| Compound | Space group | Method | Remark | Net magnetic moment [μB per formula unit] |
|---|---|---|---|---|
| Ti3TaRu3Co | P4mm | r2SCAN meta-GGA | another spin order may be lower | 1.78 |